First-principles data

## monoclinic Nb6 Se2 Te1 (C2/m, No. 12)
r²SCAN+rVV10 results
plasma frequency: 2.55 eV
rms Fermi velocity: 2.71 ×10⁵ m/s
resistivity times mean free path: 24.2 ×10⁻¹⁶ Ω m²
lowest plasma frequency: 1.70 eV
highest plasma frequency: 2.89 eV
resistivity times mean free path along best axis: 19.7 ×10⁻¹⁶ Ω m²

## orthorhombic Al1 Zn3 (Pmmm, No. 47)
r2SCAN results
plasma frequency: 10.78 eV
rms Fermi velocity: 15.4 ×10⁵ m/s
resistivity times mean free path: 6.76 ×10⁻¹⁶ Ω m²
lowest plasma frequency: 10.29 eV
highest plasma frequency: 11.20 eV
resistivity times mean free path along best axis: 6.23 ×10⁻¹⁶ Ω m²